1. RbAu2PSe4 in I222, No. 23: HISS+SOC mean electron effective mass 0.58 m_e